According to r2SCAN meta-GGA, Zr$_{0.62}$Cu$_{0.38}$ glass (remark: a learned potential made the glass) has an isochoric specific heat capacity from harmonic phonons at 500 K of 0.304 kJ/(kg K) and an isochoric specific heat capacity from harmonic phonons at 600 K of 0.305 kJ/(kg K).
According to r2SCAN+U, Rb$_{2}$FeNpO$_{6}$ [#225] has a per-atom electron population of the occupied Rb(4p) states of 5.9, an occupied Rb 4p band center relative to the valence band maximum of -8.44 eV, a per-atom electron population of the occupied Fe(3d) states of 5.6, an occupied Fe 3d band center relative to the valence band maximum of -6.01 eV, a per-atom electron population of the occupied Np(6d) states of 1.8 and an occupied Np 6d band center relative to the valence band maximum of -3.28 eV.
According to r2SCAN meta-GGA, the (110) Zr$_{4}$MnSi surface [#124] has a work function φ of 3.24 eV.
At the Boltzmann equation in r2SCAN level, Cr$_{2}$TeO$_{6}$ [#136] shows an off-diagonal share of the lattice thermal conductivity at 300 K from r2SCAN Boltzmann transport of 1.00 % and a mean phonon Γ/ω at 300 K (r2SCAN BTE) of 0.50 %.
According to r2SCAN meta-GGA, Ba$_{3}$TiO$_{5}$ [#140] has a percentage change in lattice constant a for a volume change of 1% of 0.40 and a linear strain along c (%) per 1% increase in volume of 0.19.
According to r2SCAN+SOC, the (010) Au$_{6}$Ag$_{2}$Ge surface [#65] (t$_{film}$ = 14.1 Å) has a work function φ of 4.94 eV.
At the GGA-PBEsol level, ScTiPd$_{4}$Al$_{2}$ [#123] shows a lowest optical phonon frequency at Γ (imaginary shown as negative) of 81.11 1/cm.
According to r2SCAN meta-GGA, TlCuCrS$_{3}$ [#11] has a net magnetization of 0.22 T and a spin polarization at the Fermi level of 48 %.